Computed values

DFT (r2SCAN) run on intermetallic Y2Ni4InGa3 (P-4m2) finished: mean net atomic charge of Y from Bader analysis = 1.76 e, mean net atomic charge of Ni from Bader analysis = -0.71 e, mean net atomic charge of In from Bader analysis = 0.00 e, mean net atomic charge of Ga from Bader analysis = -0.23 e
r²SCAN+rVV10 run on BiNb2S4 (bismuth niobium sulfide) (Pmc21) finished: mean atomic volume = 23.3 Å³/atom
r²SCAN+U+rVV10 run on CuCdCl4·4H2O (P-1) finished: ΔE_hull = 0.0 meV per atom, mass density = 2.94 g/cm³
hybrid DFT (HSE06) run on CuAl(Te1−xSex)2 (x = 0.375) (I-42d), random alloy finished: calculated electronic band gap Eg with SOC included = 1.91 eV, calculated band gap bowing parameter = 1.20 eV
DFT (r2SCAN) run on Ti5Ga2P2 (titanium gallium phosphide) (Cmce) finished: R(450 nm) = 48 %, R(550 nm) = 50 %, R(633 nm) = 52 %, R(650 nm) = 52 %
DFT (r2SCAN) run on Ti6MnIn2 (P-62m) finished: In 5p orbital occupancy per atom = 2.7, indium 5p band centre (filled states only, Fermi level at zero) = -2.29 eV
DFT (r2SCAN) run on PdAgZn4 (F-43m) finished: interband part of Im ε(ω) at a photon energy of 3 eV = 11, interband part of Im ε(ω) at a photon energy of 5 eV = 6.4
BLYP run on B1 sodium iodide finished: longitudinal velocity of sound = 2.60 km/s, transverse sound velocity = 1.47 km/s, Debye temperature (ΘD) = 146 K [measured: longitudinal speed of sound 2.72 km/s (298 K), transverse speed of sound 1.518 km/s (NaCl structure, polycrystal, derived from elastic constants and density, VRH average), Debye temperature 164 K (cubic, single crystal)]
DFT (r2SCAN) run on SSc8Si3Te4 (R-3m) finished: average Bader volume of Sc = 11.8 Å3, average Bader volume of Si = 31.4 Å3, average Bader volume of Te = 36.6 Å3, average Bader volume of S = 27.7 Å3
HSE06 + spin-orbit coupling run on Zr2SeS3 (C2/m) finished: intrinsic carrier density at 600 K = 4.4e+14 cm^-3, intrinsic carrier density at 900 K = 5.8e+16 cm^-3
hybrid DFT (HSE06) run on SrLaVO4 (I4mm) (remark: doubtful: it includes the strain energy of another functional's geometry) finished: energy difference ΔE with respect to the Cmmm phase = 4.20 meV per atom
DFT (r2SCAN) run on koutekite (As2Cu5) finished: ΔEf = 0.05 eV atom⁻¹
SG4 run on Ti5Te (titanium telluride) (Cmmm) finished: ΔEf = -0.25 eV atom⁻¹
hybrid DFT (HSE06) run on Rb3BiO3 (rubidium bismuth oxide) (P213) finished: calculated band gap = 4.31 eV
DFT (r2SCAN) run on Al2BaO6Te (C2/c), calculated at 600 K finished: cubic anharmonic force as a percentage of the harmonic force at classical thermal displacements = 22, percent 4-phonon contribution to τ⁻¹ of heat-carrying phonons = 21, coherence contribution to lattice thermal conductivity in percent = 26
DFT (r2SCAN) run on La3MgAl (Cmcm) finished: net magnetic moment μ = 0.00 μ_B/atom